Calculated properties

When Zn2CdCaS4 (space group Amm2, #38) is calculated with r2SCAN, the unit cell volume is 376.3 Å³, the number of formula units Z is 2 and the volume per atom is 23.52 Å³.
We ran PBEsol on GaInAsSb (space group R3m, #160) and found that its unit cell volume (hexagonal axes) is 342.7 Å³ and its number of atoms in the cell is 12.
When AlGaNSb (space group P3m1, #156) is calculated with PET-OMat-S (machine-learned potential), the unit-cell volume (Z = 1) is 77.96 Å³.
We ran HSE06+D3 on Bi4As2S3 (space group P-3m1, #164) and found that its conventional cell volume (9 atoms) is 224.8 Å³.
We ran PBEsol on alpha-GaLiO2 and found that its conventional cell volume (hexagonal axes, 12 atoms) is 106.3 Å³.
We ran PBE on diamond-cubic Ge and found that its unit cell volume (8 atoms) is 190.8 Å³.
When SnPbTe2 (space group P4/mmm, #123) is calculated with r2SCANh, the unit cell volume is 134.2 Å³, the number of atoms in the cell is 4 and the volume per atom is 33.54 Å³.
When ZnAg2GeS4 (space group I-42m, #121) is calculated with r2SCAN, the unit-cell volume is 342.9 Å³ and the number of atoms in the cell is 16.
When tetragonal GeAs is calculated with r2SCAN, the cell volume V is 81.56 Å³, the number of formula units Z is 2 and the volume per atom is 20.39 Å³.
We ran PBE on ZnTe (space group F-43m) and found that its unit cell volume is 234.1 Å³ and its number of atoms in the cell is 8.
When Al2CdO4 (space group P-42m, #111) is calculated with TM, the volume of the conventional unit cell (7 atoms) is 91.86 Å³.
We ran r2SCAN on Au3LaSi (space group I4mm, #107) and found that its unit cell volume is 209.8 Å³ and its number of formula units Z is 2.
We ran PBEsol on VGeSb (space group P4/nmm, #129) and found that its unit-cell volume is 101.5 Å³ and its number of atoms in the cell is 6.
When zinc-blende CdS (space group F-43m) is calculated with PBEsol, the cell volume V (Z = 4) is 198.6 Å³ and the volume per atom is 24.82 Å³.
When AlGaBNAs2 (space group Cm, #8) is calculated with WC, the unit cell volume is 384.9 Å³ and the number of formula units Z is 4.
When Cs3H2F (space group Fmmm, #69) is calculated with PBEsol, the volume of the conventional unit cell (24 atoms) is 689.6 Å³.
We ran PET-OMat-S (machine-learned potential) on Cd2Zn4S5Te (space group P3) and found that its volume of the unit cell (12 atoms) is 281.6 Å³.
When NbMgCa4O6 (space group C2/m, #12) is calculated with PBEsol, the unit-cell volume (24 atoms) is 292.3 Å³.
When Li4H8O4I3Cl (space group Pm) is calculated with PBEsol, the unit cell volume is 276.9 Å³, the number of formula units Z is 1 and the volume per atom is 13.84 Å³.
We ran HSE06+D3 on Sr2TeI2 (space group P-3m1, #164) and found that its unit cell volume is 215.7 Å³ and its number of atoms in the cell is 5.
When Na2N2Cl (space group C2/m) is calculated with r2SCAN, the conventional cell volume (10 atoms) is 167.0 Å³.
We ran r2SCAN on PtRu3Y2 (space group R-3m, #166) and found that its unit cell volume (hexagonal axes, 18 atoms) is 321.3 Å³ and its volume per atom is 17.85 Å³.
We ran PBEsol on Ni6MnV (space group Pmm2, #25) and found that its cell volume is 85.83 Å³, its number of atoms in the cell is 8 and its volume per atom is 10.73 Å³.
We ran vdW-DF-cx on BN (space group F-43m) and found that its cell volume V is 47.44 Å³ and its number of formula units Z is 4.
When Pt3GeSe5 (space group Pnma) is calculated with r2SCAN+rVV10, the volume of the unit cell is 1439 Å³ and the number of atoms in the cell is 72.
When VHfO4 (space group C2/m, #12) is calculated with PBEsol, the conventional cell volume (Z = 4) is 308.1 Å³ and the volume per atom is 12.84 Å³.
When KMgHBr2 (space group P4/mmm) is calculated with r2SCAN, the unit-cell volume (5 atoms) is 116.3 Å³ and the volume per atom is 23.27 Å³.
When MgC (space group P3, #143) is calculated with r2SCAN+rVV10, the volume of the conventional unit cell is 949.2 Å³ and the number of atoms in the cell is 56.
We ran r2SCAN on NbHfCN (space group C2, #5) and found that its unit cell volume is 368.8 Å³ and its number of formula units Z is 8.
When CaSrB4C4 (space group I422, #97) is calculated with HSE06, the cell volume (20 atoms) is 225.4 Å³ and the volume per atom is 11.27 Å³.
We ran PBE on SnC (space group P3m1, #156) and found that its volume of the unit cell is 163.5 Å³ and its number of atoms in the cell is 10.
We ran EAM (force field) on TiPtAl (space group P63/mmc) and found that its unit cell volume is 99.11 Å³ and its number of atoms in the cell is 6.